r2SCAN+rVV10 gives the Ni3S2(01-12)/CuAlS2(101) interface a shortest interfacial contact distance of 2.23 Å and an interface dipole potential step ΔV of -0.162 eV.
r2SCAN+rVV10 gives Br3InNa [R3] a theoretical E_g^dir of 2.18 eV.
r2SCAN predicts that Ga2MgO6Te [C2/c] has a static dielectric constant κ of 13.
r2SCAN gives ordered Cd0.625Hg0.375S [P3m1] (-0.8% (11-20) biaxial strain) an effective mass of electrons of 0.09 mₑ.
HSE06 + spin-orbit coupling predicts that BiSe2 [C2/m] has an intrinsic σ/τ at 600 K of 0.0050 ×10¹⁸ per Ω m s and an intrinsic σ/τ at 900 K of 0.097 ×10¹⁸ per Ω m s.
r2SCAN predicts that Co4Zn5 [I4/mmm] has a Co-site V_zz of -1.29 ×10²¹ V/m², a η_Q(Co) of 0.37, an absolute value of eQV_zz/h at the cobalt nucleus of 13.1 MHz and a highest zero-field quadrupole resonance frequency of the Co nuclei of 2.76 MHz.
r2SCAN predicts that Cs2Al2O(PO4)2 [P-1] has a single-crystal elastic constant C24 of 10.6 GPa, a single-crystal elastic constant C25 of -2.0 GPa, a single-crystal elastic constant C26 of 11.8 GPa, a single-crystal elastic constant C34 of 0.5 GPa, a single-crystal elastic constant C35 of 2.2 GPa and a single-crystal elastic constant C36 of -3.8 GPa.
HSE06 gives Li3UO4 [I4/mmm] (+2% uniaxial strain along [100]) a theoretical electronic band gap of 3.5 eV.
r2SCAN+U predicts that F8MnY2 [C2/m] has an rms atomic displacement of yttrium per Cartesian direction at 0 K of 0.036 Å, an rms atomic displacement of manganese per Cartesian direction at 0 K of 0.050 Å and an rms atomic displacement of fluorine per Cartesian direction at 0 K of 0.060 Å.
r2SCAN predicts that As5Co5V4 [I-4] has a Fröhlich α (electrons) of 0.256, an electron polaron binding energy of 12 meV, an electron polaron mass of 1.1 mₑ and an average LO phonon energy of 46 meV.
TM gives VAu [Pm-3m] a net spin moment of 1.2 Bohr magnetons per atom.
r2SCAN predicts that Ca2Ga4PdZn3 [P-4m2] has a hyperbolic window width of 0.00 eV and an avg. Im ε_inter for λ from 800 to 2500 nm of 31.
r2SCAN predicts that Mg3Ag4 [I4/mmm] has a resistivity × MFP, worst axis of 11.1 ×10⁻¹⁶ Ω m².
r2SCAN with HSE06 band edges predicts that a N substitutional on Te in RuTe2 [Pa-3] (remark: further charges may be stable) has a transition level ε(2+/3+) measured from the VBM of 0.43 eV and a transition level ε(2+/3+) measured down from the CBM of 0.30 eV.
r2SCAN gives Ba2CuN2 [I4/mmm] (on the lattice of Ca2CuN2) a c-axis resistivity scaling figure of merit (ρ_0λ) of 60.19 10⁻¹⁶ Ω m².
r2SCAN gives PtAg4Au [P4/mmm] a nearest-neighbour Ag–Ag distance of 2.85 Å, a nearest-neighbour Au–Au distance of 2.85 Å and a shortest Pt–Ag distance of 2.85 Å.
r2SCAN+U gives F12Mg3MnTl4 [Im-3m] an opposite-spin valence band edge below the VBM of 0.47 eV and an opposite-spin CBM relative to the overall CBM of 0.19 eV.
r2SCAN gives AuBa2BiPd6 [R-3] a Ba 5p orbital occupancy per atom of 6.0, a centroid of the occupied Ba 5p PDOS (E_F = 0) of -13.96 eV, a Pd 4d orbital occupancy per atom of 9.5, a centroid of the occupied Pd 4d PDOS (E_F = 0) of -2.59 eV, an Au 5d orbital occupancy per atom of 9.7 and a centroid of the occupied Au 5d PDOS (E_F = 0) of -4.60 eV.
HSE06 gives Co2MnO24P6Ti3 [P1] a theoretical electronic band gap of 2.1 eV.
vdW-DF-C09 predicts that C4H5N3Se5 [P-1] has an effective mass of electrons of 1.46 mₑ.
HSE06 predicts that CuPtSrZn [R3m] (remark: without LO-TO splitting) has a highest Γ-point phonon frequency of 208 1/cm.
HSE06+TS (on r2SCAN+rVV10's structures) predicts that 2H-WSe2 [P63/mmc] (scheme: MBD-FI, parts: layers) has an E_exf (HSE06+TS) of 32.2 meV/Å^2.
r2SCAN+U predicts that MgNi2O4 [Cm] has an electron DOS mass m_de of 1.1 mₑ, a N_C (300 K) of 2.7e+19 per cm³, an energy separation to the next conduction band of the same spin of 0.18 eV, a separation between E_c↑ and E_c↓ of 0.31 eV, an effective mass (holes) of 2.9 mₑ and a valence-band density-of-states effective mass of 1.8 mₑ.
r2SCAN+rVV10 predicts that CsSeTeTl2 [P21/m] has a volume per atom of 38 Å³/atom.